Calculated properties

Q: What does r²SCAN give for Al2 Au1 Pd6 in C2/m, monoclinic?
A: The energy above hull (E_hull) is 59 meV per atom, the E_coh per atom is 4.45 eV per atom, the electronic density of states at the Fermi level N(EF) is 0.33 per eV per atom, the bare linear specific-heat coefficient γb is 7.02 mJ/(mol K²), the mass per unit volume is 11.01 g/cm3 and the formation energy per atom including spin-orbit coupling is -0.535 eV per atom.

Q: What does r²SCAN give for La2 Pt2 Sc1 Zr1 in Ibam, orthorhombic?
A: The energy above hull (E_hull) is 0.0 meV per atom, the E_coh per atom is 5.78 eV per atom, the electronic density of states at the Fermi level N(EF) is 0.90 per eV per atom, the bare linear specific-heat coefficient γb is 12.66 mJ/(mol K²), the mass per unit volume is 8.77 g/cm3 and the formation energy per atom including spin-orbit coupling is -0.956 eV per atom.

Task: estimate the r²SCAN result for Sr2ZnSbO6 in I4/m.
Answer: energy above hull (E_hull) 67 meV per atom, E_coh per atom 4.63 eV per atom, electronic density of states at the Fermi level N(EF) 0.54 per eV per atom, bare linear specific-heat coefficient γb 12.8 mJ/(mol K²), mass per unit volume 6.00 g/cm3 and formation energy per atom including spin-orbit coupling -2.164 eV per atom

Q: What does r²SCAN give for Sc2GaGe2 in P4/mbm?
A: The energy above hull (E_hull) is 60 meV per atom, the E_coh per atom is 4.40 eV per atom, the electronic density of states at the Fermi level N(EF) is 0.46 per eV per atom, the bare linear specific-heat coefficient γb is 5.45 mJ/(mol K²) and the mass per unit volume is 5.48 g/cm3.

Q: What does r2SCAN+rVV10 give for Cl6 Na1 O2 Tc2 in Immm, orthorhombic?
A: The energy above hull (E_hull) is 44 meV per atom, the E_coh per atom is 3.90 eV per atom, the electronic density of states at the Fermi level N(EF) is 0.23 per eV per atom, the bare linear specific-heat coefficient γb is 6.1 mJ/(mol K²) and the mass per unit volume is 3.59 g/cm3.

Task: estimate the r²SCAN result for Mg4Rh2GaSi in P-6m2.
Answer: energy above hull (E_hull) 24 meV per atom, E_coh per atom 3.68 eV per atom, electronic density of states at the Fermi level N(EF) 0.42 per eV per atom, bare linear specific-heat coefficient γb 7.92 mJ/(mol K²) and mass per unit volume 4.85 g/cm3

Task: estimate the r²SCAN result for Pt5 Ta1 Zn4 in P4/mmm, tetragonal.
Answer: energy above hull (E_hull) 8 meV per atom, E_coh per atom 4.87 eV per atom, electronic density of states at the Fermi level N(EF) 0.29 per eV per atom, bare linear specific-heat coefficient γb 6.9 mJ/(mol K²), mass per unit volume 16.16 g/cm3 and formation energy per atom including spin-orbit coupling -0.621 eV per atom

Task: estimate the r²SCAN result for B4 Mg1 Rh4 in P4₂/nmc, tetragonal.
Answer: energy above hull (E_hull) 51 meV per atom, E_coh per atom 5.78 eV per atom, electronic density of states at the Fermi level N(EF) 0.25 per eV per atom, bare linear specific-heat coefficient γb 5.31 mJ/(mol K²) and mass per unit volume 7.91 g/cm3

Q: What does r2SCAN+rVV10 give for La4 Se5 Sr1 in C2/m, monoclinic?
A: The energy above hull (E_hull) is 22 meV per atom, the E_coh per atom is 5.51 eV per atom, the electronic density of states at the Fermi level N(EF) is 0.50 per eV per atom, the bare linear specific-heat coefficient γb is 11.8 mJ/(mol K²) and the mass per unit volume is 6.06 g/cm3.

Task: estimate the r²SCAN result for LaPdAu2Zn2 in Cmmm.
Answer: energy above hull (E_hull) 69 meV per atom, E_coh per atom 3.58 eV per atom, electronic density of states at the Fermi level N(EF) 0.51 per eV per atom, bare linear specific-heat coefficient γb 7.20 mJ/(mol K²), mass per unit volume 11.12 g/cm3 and formation energy per atom including spin-orbit coupling -0.626 eV per atom

Task: estimate the r²SCAN result for C2 Sc9 Sn3 in P-3m1, trigonal.
Answer: energy above hull (E_hull) 25 meV per atom, E_coh per atom 5.14 eV per atom, electronic density of states at the Fermi level N(EF) 0.69 per eV per atom, bare linear specific-heat coefficient γb 22.7 mJ/(mol K²), mass per unit volume 4.68 g/cm3 and formation energy per atom including spin-orbit coupling -0.762 eV per atom

Q: What does r²SCAN give for Al2 Pt3 Ta1 in P4/mmm, tetragonal?
A: The energy above hull (E_hull) is 87 meV per atom, the E_coh per atom is 6.25 eV per atom, the electronic density of states at the Fermi level N(EF) is 0.54 per eV per atom, the bare linear specific-heat coefficient γb is 7.68 mJ/(mol K²), the mass per unit volume is 15.2 g/cm3 and the formation energy per atom including spin-orbit coupling is -0.862 eV per atom.

Task: estimate the r²SCAN result for C1 N1 Sc6 Zn2 in Fm-3m, cubic.
Answer: energy above hull (E_hull) 13 meV per atom, E_coh per atom 4.76 eV per atom, electronic density of states at the Fermi level N(EF) 0.77 per eV per atom, bare linear specific-heat coefficient γb 18.1 mJ/(mol K²) and mass per unit volume 4.04 g/cm3

Q: What does r²SCAN give for B1 Rh3 Sb1 in P-1, triclinic?
A: The energy above hull (E_hull) is 4 meV per atom, the E_coh per atom is 5.42 eV per atom, the electronic density of states at the Fermi level N(EF) is 0.32 per eV per atom, the bare linear specific-heat coefficient γb is 3.75 mJ/(mol K²), the mass per unit volume is 10.46 g/cm3 and the formation energy per atom including spin-orbit coupling is -0.402 eV per atom.

Task: estimate the r²SCAN result for Ba1 Mg1 Sn6 in P4/mmm, tetragonal.
Answer: energy above hull (E_hull) 138 meV per atom, E_coh per atom 3.09 eV per atom, electronic density of states at the Fermi level N(EF) 0.55 per eV per atom, bare linear specific-heat coefficient γb 10.48 mJ/(mol K²), mass per unit volume 5.84 g/cm3 and formation energy per atom including spin-orbit coupling -0.173 eV per atom

Task: estimate the r²SCAN result for Fr2 I6 In1 O18 in R-3, rhombohedral.
Answer: energy above hull (E_hull) 42 meV per atom, electronic density of states at the Fermi level N(EF) 0.40 per eV per atom, bare linear specific-heat coefficient γb 25.6 mJ/(mol K²), mass per unit volume 5.45 g/cm3 and formation energy per atom including spin-orbit coupling -0.634 eV per atom

Q: What does r²SCAN give for Nb1 Ta5 in Cmmm, orthorhombic?
A: The energy above hull (E_hull) is 9 meV per atom, the E_coh per atom is 7.70 eV per atom, the electronic density of states at the Fermi level N(EF) is 1.27 per eV per atom, the bare linear specific-heat coefficient γb is 17.94 mJ/(mol K²), the mass per unit volume is 15.3 g/cm3 and the formation energy per atom including spin-orbit coupling is -0.002 eV per atom.

Q: What does r²SCAN give for Fe6 Hf1 Zn6 in Immm, orthorhombic?
A: The energy above hull (E_hull) is 96 meV per atom, the E_coh per atom is 3.32 eV per atom, the electronic density of states at the Fermi level N(EF) is 0.53 per eV per atom, the bare linear specific-heat coefficient γb is 16.2 mJ/(mol K²), the mass per unit volume is 8.54 g/cm3 and the formation energy per atom including spin-orbit coupling is 0.001 eV per atom.

Task: estimate the r²SCAN result for Mg1 Pd4 Sc3 in I4/mmm, tetragonal.
Answer: energy above hull (E_hull) 1 meV per atom, E_coh per atom 4.64 eV per atom, electronic density of states at the Fermi level N(EF) 0.55 per eV per atom, bare linear specific-heat coefficient γb 10.32 mJ/(mol K²) and mass per unit volume 6.99 g/cm3

Task: estimate the r²SCAN result for Bi1 Pd1 Rh1 Sc1 in F-43m, cubic.
Answer: energy above hull (E_hull) 141 meV per atom, E_coh per atom 4.57 eV per atom, electronic density of states at the Fermi level N(EF) 0.57 per eV per atom, bare linear specific-heat coefficient γb 5.32 mJ/(mol K²), mass per unit volume 10.6 g/cm3 and formation energy per atom including spin-orbit coupling -0.556 eV per atom

Q: What does r²SCAN give for Al1 Pt6 Ta1 in P4/mmm, tetragonal?
A: The energy above hull (E_hull) is 1 meV per atom, the E_coh per atom is 6.47 eV per atom, the electronic density of states at the Fermi level N(EF) is 0.16 per eV per atom, the bare linear specific-heat coefficient γb is 3.04 mJ/(mol K²), the mass per unit volume is 18.8 g/cm3 and the formation energy per atom including spin-orbit coupling is -0.740 eV per atom.

Q: What does r²SCAN give for C2 N1 V6 in P-31m, trigonal?
A: The energy above hull (E_hull) is 0.0 meV per atom, the E_coh per atom is 6.09 eV per atom, the electronic density of states at the Fermi level N(EF) is 0.46 per eV per atom, the bare linear specific-heat coefficient γb is 9.81 mJ/(mol K²) and the mass per unit volume is 5.98 g/cm3.

Q: What does r²SCAN give for Si1 V1 in P2₁3, cubic?
A: The energy above hull (E_hull) is 104 meV per atom, the E_coh per atom is 5.12 eV per atom, the electronic density of states at the Fermi level N(EF) is 0.42 per eV per atom, the bare linear specific-heat coefficient γb is 2.00 mJ/(mol K²) and the mass per unit volume is 5.02 g/cm3.

Task: estimate the r²SCAN result for Au6 Hf1 Pd1 in C2/m, monoclinic.
Answer: energy above hull (E_hull) 44 meV per atom, E_coh per atom 4.16 eV per atom, electronic density of states at the Fermi level N(EF) 0.41 per eV per atom, bare linear specific-heat coefficient γb 7.76 mJ/(mol K²), mass per unit volume 17.47 g/cm3 and formation energy per atom including spin-orbit coupling -0.304 eV per atom